PtSi$_{3}$Y$_{2}$ in #191 / r2SCAN / imaginary part of the interband dielectric function at 0.5 eV: 22 / imaginary part of the interband dielectric function at 0.75 eV: 12 / imaginary part of the interband dielectric function at 1 eV: 13 / imaginary part of the interband dielectric function at 1.25 eV: 15 / imaginary part of the interband dielectric function at 1.5 eV: 18 / imaginary part of the interband dielectric function at 2 eV: 24
CaSe$_{5}$Y$_{4}$ in #166 / r2SCAN / imaginary part of the interband dielectric function at 0.5 eV: 32 / imaginary part of the interband dielectric function at 0.75 eV: 16 / imaginary part of the interband dielectric function at 1 eV: 31 / imaginary part of the interband dielectric function at 1.25 eV: 10 / imaginary part of the interband dielectric function at 1.5 eV: 5.3 / imaginary part of the interband dielectric function at 2 eV: 1.9
IrMgRhTa in #216 / r2SCAN / imaginary part of the interband dielectric function at 0.5 eV: 46 / imaginary part of the interband dielectric function at 0.75 eV: 49 / imaginary part of the interband dielectric function at 1 eV: 20 / imaginary part of the interband dielectric function at 1.25 eV: 12 / imaginary part of the interband dielectric function at 1.5 eV: 15 / imaginary part of the interband dielectric function at 2 eV: 19
Y3Rh2Ir in P4/mmm / r2SCAN / imaginary part of the interband dielectric function at 0.5 eV: 94 / imaginary part of the interband dielectric function at 0.75 eV: 59 / imaginary part of the interband dielectric function at 1 eV: 37 / imaginary part of the interband dielectric function at 1.25 eV: 23 / imaginary part of the interband dielectric function at 1.5 eV: 16 / imaginary part of the interband dielectric function at 2 eV: 9.0